Calculated properties

double perovskite strontium magnesium tungstate in I4/m / DFT (LDA) / cell volume (Z = 2): 237.5 Å³